When bismuth selenide bromide (No. 62) is calculated with r2SCAN+D4, the cell volume (12 atoms) is 364.1 Å³ and the volume per atom is 30.34 Å³.
We ran r2SCAN+rVV10 on MoTe (P63/m) and found that its unit cell volume (12 atoms) is 326.2 Å³ and its volume per atom is 27.18 Å³.
We ran DFT (r2SCAN) on LiAcS₂ (No. 19) and found that its volume of the unit cell (16 atoms) is 439.8 Å³ and its volume per atom is 27.49 Å³.
When ScGaO₃ (No. 155) is calculated with DFT (r2SCAN), the unit cell volume (hexagonal axes) is 322.3 Å³ and the number of formula units Z is 6.